Calculated properties

Compound & Symmetry & Functional & Remark & Result \\
\hline
Ta2WCN2 & Amm2 & PBE & - & cell volume V (12 atoms) 138.4 Å³ \\
RuF2Br2 & Cmmm, no. 65 & r2SCAN+rVV10 & not the ground state & cell volume V (Z = 2) 196.1 Å³; volume per atom 19.61 Å³ \\
cinnabar-type HgO & P3121 & r²SCAN & - & cell volume V 100.7 Å³; number of atoms in the cell 6 \\
LaNbN2Br2 & Pmm2, no. 25 & PBE+D3(BJ) & - & cell volume V 135.3 Å³; number of formula units Z 1 \\
CuMn2AlTe4 & I-42m, no. 121 & r²SCAN & - & cell volume V 468.3 Å³; number of formula units Z 2 \\
high-temperature yttrium borate & C2/c, no. 15 & r²SCAN & - & cell volume V (60 atoms) 719.4 Å³ \\
MnOs2O6 & C2/m, no. 12 & r2SCAN+U & - & cell volume V 197.8 Å³; number of atoms in the cell 18 \\
TaW2S4Se2 & P3m1, no. 156 & r2SCAN+D3(BJ) & - & cell volume V 178.1 Å³; number of atoms in the cell 9 \\
AgHgTeCl & Pbam, no. 55 & r2SCAN+rVV10 & - & cell volume V 445.9 Å³; number of atoms in the cell 16 \\
Mo2NbCN2 & P3m1, no. 156 & PET-OMAD-S (machine-learned potential) & - & cell volume V (6 atoms) 61.58 Å³; volume per atom 10.26 Å³ \\
Ta2NiMo6 & C2/m & PBEsol & - & cell volume V 276.7 Å³; number of formula units Z 2 \\
LuB3O6 & Cc & PBE & - & cell volume V (40 atoms) 336.0 Å³ \\
ScGa2AlO6 & P4/mmm, no. 123 & PBEsol & - & cell volume V 113.9 Å³; number of atoms in the cell 10 \\
Bi2OsO6 & P42/mnm, no. 136 & r²SCAN & - & cell volume V (18 atoms) 267.8 Å³ \\
Na2Cd2OTe2 & I4/mmm, no. 139 & PBEsol & - & cell volume V (Z = 2) 323.1 Å³ \\
C6H18AlCl3N2 & Pnma & r2SCAN+D4 & - & cell volume V (120 atoms) 1196 Å³ \\
Tl2PdAs4Se6S2 & Cm & r2SCAN+rVV10 & - & cell volume V 793.2 Å³; number of formula units Z 2 \\
Sb & Pm-3m & PBE & - & cell volume V 29.97 Å³; number of atoms in the cell 1 \\
CaSnF6 & Fm-3m, no. 225 & r²SCAN & - & cell volume V (32 atoms) 598.4 Å³ \\
Pt7Al2Sn & I4/mmm, no. 139 & r²SCAN & - & cell volume V 323.8 Å³; number of atoms in the cell 20 \\
GaSbSe & Pbam, no. 55 & r2SCAN+D4 & - & cell volume V (Z = 8) 669.8 Å³ \\
(C12H8Cl)Cl & P-1 & r2SCAN+D4 & - & cell volume V (Z = 2) 475.2 Å³ \\
delta-hafnium nitride & - & WC & - & cell volume V (Z = 4) 91.68 Å³ \\
VGe & P213, no. 198 & PBEsol & - & cell volume V (Z = 4) 111.7 Å³ \\